First-principles data

Calculations on fluorite-type NiSi₂ with r²SCAN, quasi-harmonic to first order, at constant pressure, with the electrons' part, if any yield a heat capacity at constant pressure at 300 K by r2SCAN of 65.4 J/(mol K). With r²SCAN, quasi-harmonic to first order, at constant pressure, with the electrons' part, if any, we obtain for ScAlGe in Cmcm a heat capacity at constant pressure at 300 K by r2SCAN of 70.8 J/(mol K).